{"compound": "ThPtSn", "space_group": "F-43m", "system": "(100) surface, ending in ThSn over Pt, from the bulk band edges", "method": "hybrid DFT (HSE06)", "surface EA [eV]": 2.95}
{"compound": "La2O2Se", "space_group": "P-3m1, #164", "system": "(01-11)-oriented surface, terminated by O over La, from the bulk band edges", "method": "hybrid DFT (HSE06)", "surface EA [eV]": 1.85}
{"compound": "MnP2O7", "space_group": "P21/c, #14", "system": "(010)-oriented surface, terminated by O over O, from the bulk band edges", "method": "r2SCAN+U", "surface EA [eV]": 6.50}
{"compound": "NaVSi2O6", "space_group": "C2/c, #15", "system": "(110)-oriented surface, terminated by O over VO, from the bulk band edges", "method": "r2SCAN+U", "surface EA [eV]": 3.94}
{"compound": "AgV3O8", "space_group": "P21/m, #11", "system": "(10-1)-oriented surface, terminated by half a layer of Ag over O, from the bulk band edges", "method": "DFT (r2SCAN)", "surface EA [eV]": 5.08}
{"compound": "Cs2PdS2", "space_group": "Immm", "system": "(010) surface, 7.4 Å film", "method": "hybrid DFT (HSE06)", "surface EA [eV]": 1.88}
{"compound": "CaTlBr3", "space_group": "P21/m", "system": "sheet, 1 layer", "method": "hybrid DFT (HSE06)", "surface EA [eV]": 2.28}
{"compound": "BaAg2MgV2O8", "space_group": "P-3, #147", "system": "(10-10)-oriented surface, terminated by O (out of AgVO2) over AgVO (out of AgVO2) and O, from the bulk band edges", "method": "DFT (r2SCAN)", "surface EA [eV]": 3.75}
{"compound": "Ge4TeSe3", "space_group": "Pmn21", "system": "(110) surface, ending in half a plane of Te over Ge, from the bulk band edges", "method": "r2SCAN+rVV10", "surface EA [eV]": 4.05}
{"compound": "C4H6DyFO6", "space_group": "C2/m, #12", "system": "(11-1)-oriented surface, terminated by half a layer of H4O2 over H, from the bulk band edges", "method": "r2SCAN+rVV10", "remark": "4f levels left out", "surface EA [eV]": 1.86}
{"compound": "Cu2CoSnSe4", "space_group": "I-42m, #121", "system": "(110)-oriented surface, terminated by CoSnSe2 over Se, from the bulk band edges", "method": "DFT (r2SCAN)", "surface EA [eV]": 4.81}
{"compound": "half-Heusler ScNiBi", "space_group": "F-43m, #216", "system": "(100)-oriented surface, terminated by Ni over ScBi, from the bulk band edges", "method": "hybrid DFT (HSE06)", "surface EA [eV]": 3.30}
{"compound": "C20H28N8Na2NiO6", "space_group": "P-1, #2", "system": "(012)-oriented surface, terminated by H (out of 3 H) over NH (out of CNH), C (out of C2NH2), CH, CNH2 (out of C2NH2), OH, C (out of CNH), C2O, 2 H (out of 3 H) and Na, from the bulk band edges", "method": "r2SCAN+rVV10", "surface EA [eV]": 2.74}
{"compound": "La3NbO7", "space_group": "C2221, #20", "system": "(011)-oriented surface, terminated by O over O and O, from the bulk band edges", "method": "hybrid DFT (HSE06)", "surface EA [eV]": 2.18}
{"compound": "CsSbClF3", "space_group": "I-42m, #121", "system": "(100)-oriented surface, terminated by half a layer of F over half a layer of F and Sb2Cl, from the bulk band edges", "method": "DFT (r2SCAN)", "surface EA [eV]": 2.23}
{"compound": "BaCe2FeS5", "space_group": "I4/mcm, #140", "system": "(101)-oriented surface, terminated by half a layer of S over S, Ce and S, from the bulk band edges", "method": "DFT (r2SCAN)", "surface EA [eV]": 4.33}